Calculated properties

When LiZnPSe4 [I-4] is calculated with r²SCAN+rVV10 shifted to the HSE06 gap, the refractive index at long wavelengths is 2.39, the electronic permittivity is 5.73, the refractive index at 589 nm is 2.54, the birefringence at long wavelengths is 0.109, the birefringence at 589 nm is 0.115 and the Abbe number is 12.
When Ti$_{2}$IrPd [P4/mmm] is calculated with r2SCAN, the energy of formation is -0.8 eV/atom.
We ran r²SCAN+rVV10 on Sr$_{2}$AcPaAs$_{4}$ [P2/m] and found that its nearest neighbours (Pa–As) is 2.85 Å, its nearest neighbours (Sr–As) is 3.10 Å and its nearest neighbours (Ac–As) is 3.11 Å.
When FeIrO5 [P-1] is calculated with r²SCAN+U, the sizes of spin moments (with spin-orbit coupling, Fe) is 3.78 μB and the net spin moment (with spin-orbit coupling) is 3.65 μB per formula unit.
When dolomite-type CaSn(BO$_{3}$)$_{2}$ is calculated with r2SCAN, the strongest infrared line is 1241 cm-1, the strongest infrared line's intensity is 5432 km/mol, the total infrared intensity is 8212 km/mol and the highest polar longitudinal frequency is 1397 cm-1.
When CaNiGeSi [Cmcm] is calculated with r2SCAN, the interband ε2 (0.5 eV) is 34, the interband ε2 (0.75 eV) is 25, the interband ε2 (1 eV) is 22, the interband ε2 (1.25 eV) is 15, the interband ε2 (1.5 eV) is 12 and the interband ε2 (2 eV) is 10.
We ran HSE06 on Y$_{5}$PS$_{4}$ [I4/m] and found that its computed band gap is 0.0 eV.
When Rh$_{7}$Zn$_{5}$B$_{3}$ [Pmma] is calculated with PBEsol, the highest phonon energy is 83 meV.
We ran HSE06 on InSnF4 [P-1] and found that its computed least direct gap is 3.19 eV, its computed band gap with spin-orbit coupling is 2.82 eV and its computed least direct gap with spin-orbit coupling is 3.17 eV.
When Y$_{4}$IrAl$_{12}$ [Im-3m] is calculated with r2SCAN, the shear modulus is 71.4 GPa, the Young's modulus is 170 GPa, the Poisson ratio is 0.19, the density is 4.54 g/cm³, the hydrostatic bulk modulus is 92.2 GPa and the universal anisotropy index is 0.01.
We ran r²SCAN shifted to the HSE06 gap on CaZn$_{3}$O$_{4}$ [Amm2] and found that its refractive index at 589 nm (along a) is 2.00, its refractive index at 589 nm (along b) is 2.02 and its refractive index at 589 nm (along c) is 1.99.
We ran PBEsol on MnGe [P6/mmm] and found that its plasma energy (carriers by spin, majority) is 3.0 eV, its states at Fermi level (carriers by spin, majority) is 0.45 per eV per atom, its electron phonon coupling lambda (carriers by spin, majority) is 0.36, its transport electron phonon coupling (carriers by spin, majority) is 0.27, its plasma energy (carriers by spin, minority) is 1.9 eV and its states at Fermi level (carriers by spin, minority) is 0.26 per eV per atom.
When Ag$_{2}$ZnF$_{5}$ [Cmcm] is calculated with r2SCAN, the largest spin moment within a sphere is 0.30 μB and the best other order less best altermagnet is -0.1 meV per magnetic atom.
We ran r2SCAN on YMgO(BO$_{3}$) [Pnma] and found that its isochoric specific heat at 298 K is 0.631 J/(g K).
When Ti$_{4}$BN$_{2}$ [Cmcm] is calculated with r²SCAN+rVV10, the shear modulus is 150 GPa and the Young's modulus is 370 GPa.
We ran r2SCAN on ZrTi3In2N2 [P3m1] and found that its reflectance (450 nm) is 49 %, its reflectance (550 nm) is 53 %, its reflectance (633 nm) is 54 % and its reflectance (650 nm) is 54 %.